Simulation summary

With r2SCAN, we obtain for orthorhombic Zn2NF (space group Pna21, orthorhombic) a largest clamped film e31f of 0.30 C/m² and a largest harvesting figure of 1.5 GPa.